{"compound": "GdF3", "space_group": "Pnma", "system": "(010) surface, 7.0 Å film", "method": "HSE06 hybrid DFT", "largest on-site spin moment [μB]": 6.845}